Calculated properties

* Cd6S2Te3Se in Cm: DFT-PBEsol volume of the conventional unit cell (24 atoms) 715.6 Å³
* Al3Y9SO2 in P-3m1: DFT (r2SCAN) volume of the conventional unit cell 342.4 Å³, number of formula units Z 1
* Au6AsPO8 in P23: SevenNet-0 (machine-learned potential) volume of the conventional unit cell 243.3 Å³, number of atoms in the cell 16
* Li3AgGe in P63/mmc: r2SCAN+rVV10 volume of the conventional unit cell (Z = 2) 170.1 Å³
* Ir-Sn compound IrSn2 in Fm-3m: DFT (r2SCAN) volume of the conventional unit cell 258.1 Å³, number of formula units Z 4, volume per atom 21.51 Å³
* β′-ZnAg in Pm-3m: revPBE volume of the conventional unit cell 33.25 Å³, number of atoms in the cell 2
* Li2CrO2 (lithium chromium oxide) in P-3m1: r2SCAN+rVV10 (remark: not the ground state) volume of the conventional unit cell (5 atoms) 63.24 Å³, volume per atom 12.65 Å³
* Hf-Pd-Be-Sn compound Hf13Pd13Be4Sn12 in R3: DFT (r2SCAN) volume of the conventional unit cell (hexagonal axes) 2480 Å³, number of atoms in the cell 126
* KYTi2Te6 (potassium yttrium titanium telluride) in P-31m: r2SCAN+rVV10 volume of the conventional unit cell (Z = 1) 349.8 Å³, volume per atom 34.98 Å³
* CsCuO (cesium copper oxide) in I4/mmm: r2SCAN+D3(BJ) volume of the conventional unit cell 574.2 Å³, number of atoms in the cell 24
* Ni-Al compound Ni3Al in Fm-3m: DFT-PBEsol volume of the conventional unit cell 175.3 Å³, number of atoms in the cell 16
* Sc-Ta-Zn compound Sc3TaZn3 in R3m: DFT (r2SCAN) volume of the conventional unit cell (hexagonal axes) 400.3 Å³, number of formula units Z 3